Simulation summary

Formula  Space group  System  Method  Remark  Result
ScFeIr  Imma  -  r²SCAN  -  calculated band gap including spin-orbit coupling 0.00 eV
Rb2BaOs2O7  I4/mmm  -  r²SCAN  -  electric field gradient Vzz at Rb 3.22 ×10²¹ V/m²; asymmetry parameter of the electric field gradient at Rb 0.00; size of the Rb NMR quadrupolar coupling CQ 10.4 MHz; maximum rubidium nuclear quadrupole resonance (NQR) frequency 5.20 MHz; electric field gradient Vzz at Ba 2.30 ×10²¹ V/m²; asymmetry parameter of the electric field gradient at Ba 0.00
LiCdIrH6  F-43m  -  GGA-PBEsol  -  lowest zone-center optical phonon frequency (negative if imaginary) -190.9 cm^-1; mean high-frequency relative permittivity 5.387; zero-frequency electronic refractive index (directional average) 2.321; Δn (ne − no) 0.000
Zr2AgS4  Fd-3m  N_S, 1 in 32  r²SCAN  -  cell parameter a 10.68 Å; average distance from the dopant site to its 4 nearest neighbors 2.161 Å; relative change in volume per atom -1.226 %
C11H16O3  C2221  -  r2SCAN+rVV10  -  shear modulus 8.4 GPa; Young's modulus 20.9 GPa; Poisson's coefficient ν 0.25; D_calc 1.44 g/cm³; bulk modulus (K) 14.0 GPa; universal anisotropy index A^U 0.16
Hf3Te  I-4  -  r²SCAN  -  D_calc 12.51 g/cm³; energy relative to competing phases 41 meV per atom; cohesive energy of the solid 5.73 eV per atom; N(EF) 0.58 per eV per atom
AsTeSe  C2/m  -  HSE06+D3  -  average volume per atom 26 A^3/atom
MnRhTeO6  P-31c  -  r2SCAN+U  -  heat of formation -1.3 eV per atom
Ba6GeO2  C2/m  -  r2SCAN+rVV10  -  average volume per atom 38 A^3/atom
KLiN2H4S2O6  P21  -  r²SCAN  without LO-TO splitting  highest-frequency Γ mode without LO–TO splitting 3491 cm^-1
Se2F  P1  -  r2SCAN+rVV10  -  specific heat at constant volume at 298 K 0.389 J/(g K)
orthorhombic barium metaniobate  C2221  V_O, site 8c at -0.0 0.16 0.61  HSE06  further charges may be stable; The perfect crystal gains by a distortion that a defect or a carrier set off in another calculation, so it is probably unstable at 0 K, and these numbers are for the undistorted form  (2+/+) double donor level above the valence band 4.05 eV; (2+/+) double donor level below the conduction band 0.39 eV
InGa7O12  P-1  electrons  HSE06 + spin-orbit coupling  -  900 K Seebeck coefficient when doped to 1e+18 carriers per cubic centimeter -467 uV/K; 900 K Seebeck coefficient when doped to 1e+19 carriers per cubic centimeter -273 uV/K; 900 K Seebeck coefficient when doped to 1e+20 carriers per cubic centimeter -107 uV/K
CsRb4Br5  I4/mmm  -  PET-OMAD-S (machine-learned potential)  -  heat of formation -1.8 eV per atom
Zr5Ga2C3  R-3m  V_Zr^{0}, site 6c at 0 0 0.19, Zr-rich  r²SCAN  -  E_form 5.3 eV
Ti8PtAu3  P4/mmm  -  r²SCAN  -  spectral position of the reflectivity minimum 600 nm; reflectivity at the bottom of the spectral dip 57 %
CuGaF6  C2/m  -  HSE06  -  calculated band gap 3.9 eV
BaAl2Te4  P4/nbm  at 300 K  r2SCAN+rVV10  -  frequency at 50% cumulative lattice thermal conductivity for 100 nm grains 44 cm^-1; frequency at 90% cumulative lattice thermal conductivity for 100 nm grains 306 cm^-1
C24H19NO5S  P1  -  r2SCAN+rVV10  -  K/G 2.12; vl 3.75 km/s; S-wave velocity VS 2.02 km/s; mean sound velocity vm 2.25 km/s; Debye temperature θD 316 K; minimum phonon thermal conductivity 0.96 W/m-K
YSF(0001) (P63/mmc) with a PtIn2(111) (Fm-3m) overlayer  -  -  r2SCAN+rVV10  this method failed a lab check: work of separation  W_sep 0.41 J m-2
chalcopyrite magnesium germanium arsenide  -  -  r²SCAN  -  Δa/a (%) per 1% ΔV/V 0.28; axial strain εc (%) at a volume strain of 1% 0.43
monolayer WSSe (S side down) on IrTe2  -  -  r2SCAN+rVV10  -  work of separation without relaxation 0.313 J m-2; interfacial separation d_int 3.36 Å; contact work function 5.119 eV
RbBaGaF6  P-31c  -  r²SCAN  -  density of states effective mass for electrons 0.53 m₀; effective density of states at the conduction band edge at room temperature 9.6e+18 cm⁻³; energy separation to the next conduction band 1.66 eV; mh* 6.8 m₀; mdh* 14 m₀; effective density of states in the valence band at room temperature 1.4e+21 cm⁻³
Ag7In2Sn2  C2/m  -  r²SCAN  -  Ag 4d orbital occupancy per atom 9.8; mean energy of the filled silver 4d states measured from the Fermi level -5.08 eV; In 5s orbital occupancy per atom 1.4; mean energy of the filled indium 5s states measured from the Fermi level -5.52 eV; In 5p orbital occupancy per atom 2.3; mean energy of the filled indium 5p states measured from the Fermi level -3.23 eV